Calculated properties

Compound  Symmetry  Theory  Result
CdTe  -  vdW-DF2  unit cell volume 315.3 Å³; number of atoms in the cell 8
RuNi3Si2  P4mm  DFT-r2SCAN  unit cell volume 69.66 Å³; number of atoms in the cell 6
BiRhRuO6  P4mm  r2SCAN+rVV10  unit cell volume (Z = 1) 114.1 Å³; volume per atom 12.68 Å³
O₆PbSrTi₂  Fm3̄m  PW91  unit cell volume (40 atoms) 492.9 Å³
monoclinic O₄WZn  -  DFT-r2SCAN  unit cell volume 131.5 Å³; number of atoms in the cell 12; volume per atom 10.96 Å³
GeSSe  P3m1  rev-vdW-DF2  unit cell volume (3 atoms) 64.99 Å³
RuNi  R-3m  DFT-r2SCAN  unit cell volume (hexagonal axes) 72.98 Å³; number of formula units Z 3; volume per atom 12.16 Å³
Au₆In₂Sn  C2/m  vdW-DF3-opt1  unit cell volume (Z = 2) 349.2 Å³; volume per atom 19.40 Å³
CaGaHSn  P3m1  PET-OMAD-S (machine-learned potential)  unit cell volume (Z = 1) 77.90 Å³
CaHf₂O₇Si  Cmcm  DFT-r2SCAN  unit cell volume (44 atoms) 475.2 Å³
Cu₄Rh  I4/m  HSE12s  unit cell volume (10 atoms) 124.3 Å³; volume per atom 12.43 Å³
BeF₆Pd  C2  DFT-r2SCAN  unit cell volume 218.7 Å³; number of atoms in the cell 16
hexagonal-diamond Ge  -  BEEF-vdW  unit cell volume (4 atoms) 97.20 Å³; volume per atom 24.30 Å³
CoF₆Lu  R3̄  DFT-r2SCAN  unit cell volume (hexagonal axes, Z = 3) 346.4 Å³
Cd₃SSe₂  P3m1  DFT (LDA)  unit cell volume (12 atoms) 315.1 Å³
cubic SZn  -  DFT-PBEsol  unit cell volume (8 atoms) 153.2 Å³
MnMo₅Pt₄  P4/mmm  DFT-PBEsol  unit cell volume 145.0 Å³; number of atoms in the cell 10
Ti2Nb3N5  C2/m  DFT-PBEsol  unit cell volume (20 atoms) 200.7 Å³
AuBa₂In₃  Cm  r2SCAN+SOC  unit cell volume 371.1 Å³; number of atoms in the cell 12
CuAu-ordered GaP₀.₅As₀.₅  -  DFT-r2SCAN  unit cell volume 85.91 Å³; number of atoms in the cell 4; volume per atom 21.48 Å³
NiAl5  I4/mcm  SevenNet-l3i5 (machine-learned potential)  unit cell volume 375.7 Å³; number of atoms in the cell 24
PdAsO4  P2/m  DFT-r2SCAN  unit cell volume 62.76 Å³; number of atoms in the cell 6; volume per atom 10.46 Å³
Al₉NbTi₂  P3̄m1  DFT-PBEsol  unit cell volume 185.7 Å³; number of formula units Z 1; volume per atom 15.47 Å³
Li5CuSe3  Imm2  DFT-r2SCAN  unit cell volume (18 atoms) 311.0 Å³